Calculated properties

- TaIr3Al2 in Pmma: r2SCAN formation energy -0.8 eV per atom
- LaPdZn2Ga in Imm2: r2SCAN interband ε2 (3 eV) 6.9, interband ε2 (5 eV) 7.5
- Pd4PtSn in Cmmm: r2SCAN width of hyperbolic range 0.00 eV, mean interband ε2 from 800 to 2500 nm 46
- Ti4Nb2Mo in P-1: r2SCAN shear modulus 40.4 GPa, Young's modulus 111 GPa, Poisson ratio 0.37, density 6.57 g/cm³, hydrostatic bulk modulus 140 GPa, universal anisotropy index 0.80
- SbPO4 in P2_1/m, vacant oxygen site, Wyckoff position 4f (0.18, 0.57, 0.23), growth conditions most favorable for the defect: r²SCAN+rVV10 with HSE06 band edges (remark: further charges may be stable) formation energy with Fermi level at valence band top (charge +2) -3.12 eV, formation energy with Fermi level at valence band top (charge +1) -0.34 eV, formation energy with Fermi level at valence band top (charge 0) 1.42 eV
- La4Y3S8 in C2/m: r²SCAN+rVV10 wavelength (dip in reflectance) 530 nm, reflectance (dip in reflectance) 8 %
- MgGa2O4 in Cmce: HSE06 theoretical band gap 3.8 eV
- RbAgPuCl5 in C2/c: r²SCAN+U mean Bader charge (Rb) 0.89 e, mean Bader charge (Ag) 0.61 e, mean Bader charge (Pu) 2.07 e, mean Bader charge (Cl) -0.71 e
- HfTiNi2Si2 in Amm2, (001) biaxial strain, ε = +1.5%: PBEsol density of states within about 0.2 eV of the Fermi level 0.660 states/eV per atom, energy relative to the unstrained cell 4.479 meV/atom, mean in-plane stress, positive in tension 3.319 GPa
- Y2GeP in Cmcm: r2SCAN formation energy -1.4 eV per atom
- C10H12N8O4 in C2/c: r²SCAN+rVV10 mean Bader basin volume (C) 7.0 Å³, mean Bader basin volume (H) 2.8 Å³, mean Bader basin volume (O) 16.8 Å³, mean Bader basin volume (N) 17.1 Å³
- Y2RuO7 in Cm: r²SCAN+rVV10 formation energy -2.3 eV per atom
- KBiTeO6 in P312: r2SCAN quadrupole coupling size (Bi) 172 MHz, highest NQR line (Bi) 28.6 MHz, field gradient Vzz (Te) 3.11 ×10²¹ V/m², field gradient's asymmetry (Te) 0.00, field gradient Vzz (O) 11.2 ×10²¹ V/m², field gradient's asymmetry (O) 0.99
- C10H14CoN8O2 in C2/m: r²SCAN+rVV10 energy above hull 232 meV/atom, cohesive energy 4.66 eV/atom, density 1.60 g/cm³
- AgRuF7 in P2_1/c: r²SCAN+rVV10 shifted to the HSE06 gap theoretical onset above band gap 0.00 eV, onset of direct absorption at 10 per μm 2.67 eV, direct absorption at 589 nm 0.00 per μm, efficiency of an ideal solar cell 0.5 μm thick by direct absorption 9.4 %
- MgCd5Cl12 in C2/m: r²SCAN+rVV10 electrons per atom (filled shells, Cd 4d) 10, band centre from the valence band top (filled shells, Cd 4d) -6.35 eV, electrons per atom (filled shells, Cl 3p) 5.7, band centre from the valence band top (filled shells, Cl 3p) -1.37 eV
- SrZnSbBr in R-3m: r²SCAN+rVV10 energy above hull 28 meV/atom, cohesive energy 3.23 eV/atom, density 4.89 g/cm³, formation energy with spin-orbit coupling -1.250 eV/atom
- Ca2Pt3GeSi4 in P-4m2: r2SCAN nearest neighbours (Pt–Si) 2.38 Å, nearest neighbours (Ge–Si) 2.53 Å, nearest neighbours (Ca–Si) 3.18 Å
- CuMg2AlSe4 in I-42m, mobile electrons: r²SCAN + SOC highest power factor over relaxation time (with a coefficient of at least 100 microvolt per K, 900 K) 8.7 ×10¹⁰ W/(m K² s)
- KMnF3 in I4/mcm: r²SCAN+U vibrational free energy (50 K) 37 meV/atom, vibrational free energy (100 K) 34 meV/atom, vibrational free energy (200 K) 16 meV/atom, vibrational free energy (298 K) -11 meV/atom, vibrational free energy (600 K) -137 meV/atom, vibrational free energy (1000 K) -362 meV/atom
- La3N2S in P-3m1: r2SCAN daylight through a 10 nm film 87 %, width of hyperbolic range 0.32 eV, mean interband ε2 from 800 to 2500 nm 9.3
- Cs2LiY(BH4)6 in Fm-3: r2SCAN electrons per atom (filled shells, H 1s) 1.0, band centre from the valence band top (filled shells, H 1s) -2.42 eV
- Ca2Mn2P2N in C2/m: r2SCAN mean Bader basin volume (Ca) 13.2 Å³, mean Bader basin volume (Mn) 11.8 Å³, mean Bader basin volume (P) 27.0 Å³, mean Bader basin volume (N) 15.2 Å³
- Ti2Pd2GeSi in R3m, (0001) biaxial strain, ε = -1.2%: PBEsol lowest optical phonon at the zone centre (negative if imaginary) 67.74 cm⁻¹
- 1L-MgAl2S4/1L-In2Se3-oct: r²SCAN+rVV10 with HSE06 band edges (remark: unreliable, as it has next to no gap; this method failed a lab check: barrier for holes) hole barrier from the lower sheet into the upper -0.550 eV
- MoRu3 in Pmmn: r2SCAN bulk modulus 320 GPa
- Ba3Ca2Si2N6 in C2/c, promethium at the calcium position, at the allowed chemical potentials that minimize its formation energy: r²SCAN with HSE06 band edges (remark: further charges may be stable) formation energy with Fermi level at valence band top (charge +1) -1.28 eV, formation energy with Fermi level at valence band top (charge -1) 3.69 eV
- Ba2Mg4AgSn3 in P-4m2: r2SCAN reflectance (450 nm) 51 %, reflectance (550 nm) 43 %, reflectance (633 nm) 43 %, reflectance (650 nm) 44 %
- AlGaNAs in Pmm2, Pmm2 ordering, 22% unlike pairs: PBEsol volume 16 Å³ per atom
- SrAl4O7 in C2/c, mobile electrons: HSE06 + SOC highest power factor over relaxation time (300 K) 2.7 ×10¹⁰ W/(m K² s), highest power factor over relaxation time (600 K) 7.6 ×10¹⁰ W/(m K² s), highest power factor over relaxation time (900 K) 14 ×10¹⁰ W/(m K² s)
- Ni3Cu3Zn2 in Pmmm: r2SCAN reflectance (450 nm) 59 %, reflectance (550 nm) 58 %, reflectance (633 nm) 62 %, reflectance (650 nm) 63 %
- Pnma Na2S5(011) on P-4m2 Si3Ge(110) [diamond structure (100)]: r²SCAN+rVV10 with HSE06 band edges valence offset (film less substrate) -1.08 eV, conduction offset (film less substrate) 0.87 eV